Computed values

According to DFT (r2SCAN), Sr8CoMn2N8 (space group C2/m) has a volume scaling exponent of the magnetic moment of 0.47 and a bulk modulus −V(∂P/∂V) of 65.8 GPa.
According to DFT (r2SCAN), VNi2Al3 (space group P4/mmm) has a volume scaling exponent of the magnetic moment of 4.24 and a bulk modulus −V(∂P/∂V) of 141 GPa.
According to DFT (r2SCAN), ZnMnZrS4 (space group Imma) has a volume scaling exponent of the magnetic moment of 0.23 and a bulk modulus −V(∂P/∂V) of 75.1 GPa.
According to DFT (r2SCAN), Cu2CoSn3S8 (space group R-3m) has a volume scaling exponent of the magnetic moment of 1.32 and a bulk modulus −V(∂P/∂V) of 83.6 GPa.
According to DFT (r2SCAN), TiNi3Zn2 (space group P-3m1) has a volume scaling exponent of the magnetic moment of 3.70 and a bulk modulus −V(∂P/∂V) of 172 GPa.
At the DFT (r2SCAN) level, Cr3Al (space group Pm-3n) shows a volume scaling exponent of the magnetic moment of 0.99 and a bulk modulus −V(∂P/∂V) of 88.3 GPa.
At the DFT (r2SCAN) level, Sr8Rh3NbO16 (space group I-42m) shows a volume scaling exponent of the magnetic moment of 0.29 and a bulk modulus −V(∂P/∂V) of 138 GPa.
According to DFT (r2SCAN), Co3Pd (space group Pm-3m) has a volume scaling exponent of the magnetic moment of 0.38 and a bulk modulus −V(∂P/∂V) of 203 GPa.
At the DFT (r2SCAN) level, MgNi3B (space group Pm-3m) shows a volume scaling exponent of the magnetic moment of 3.00.
At the DFT (r2SCAN) level, PrCo4B (space group P6/mmm) (remark: 4f moments left out) shows a volume scaling exponent of the magnetic moment of 1.46 and a bulk modulus −V(∂P/∂V) of 149 GPa.
At the DFT (r2SCAN) level, MnFeRhGe (space group Pmn21) shows a volume scaling exponent of the magnetic moment of 1.12 and a bulk modulus −V(∂P/∂V) of 149 GPa.
According to DFT (r2SCAN), CrSn2Se4 (space group Pbam) has a volume scaling exponent of the magnetic moment of 0.30.
At the DFT (r2SCAN) level, FeNiRh4Ga2 (space group P4/mmm) shows a volume scaling exponent of the magnetic moment of 0.50 and a bulk modulus −V(∂P/∂V) of 219 GPa.
According to DFT (r2SCAN), Fe8Si2B3 (space group Pmmn) has a volume scaling exponent of the magnetic moment of 1.01 and a bulk modulus −V(∂P/∂V) of 203 GPa.
According to DFT (r2SCAN), Sc2FeAl4Ge2 (space group I4/mmm) has a volume scaling exponent of the magnetic moment of 3.03 and a bulk modulus −V(∂P/∂V) of 98.7 GPa.
At the DFT (r2SCAN) level, V4Ru3Rh (space group P4/mmm) shows a volume scaling exponent of the magnetic moment of 2.87 and a bulk modulus −V(∂P/∂V) of 244 GPa.
At the DFT (r2SCAN) level, LaCu3Pd4O12 (space group Im-3) shows a volume scaling exponent of the magnetic moment of 0.11 and a bulk modulus −V(∂P/∂V) of 209 GPa.
At the DFT (r2SCAN) level, Cu2IrO5 (space group C2/c) shows a volume scaling exponent of the magnetic moment of -0.94 and a bulk modulus −V(∂P/∂V) of 149 GPa.
According to r2SCAN+U, MnRh2O6 (space group P42/mnm) has a volume scaling exponent of the magnetic moment of 1.33 and a bulk modulus −V(∂P/∂V) of 247 GPa.
According to DFT (r2SCAN), CuMn5Se8 (space group F-43m) has a volume scaling exponent of the magnetic moment of 0.51 and a bulk modulus −V(∂P/∂V) of 68.7 GPa.
At the DFT (r2SCAN) level, La2Ni3IrSi4 (space group P-4m2) shows a volume scaling exponent of the magnetic moment of 3.62 and a bulk modulus −V(∂P/∂V) of 136 GPa.
According to r2SCAN+rVV10, La2ZnP (space group Cmcm) has a volume scaling exponent of the magnetic moment of 0.52 and a bulk modulus −V(∂P/∂V) of 58.7 GPa.
At the DFT (r2SCAN) level, CeIr3 (space group R-3m) shows a volume scaling exponent of the magnetic moment of 9.25 and a bulk modulus −V(∂P/∂V) of 226 GPa.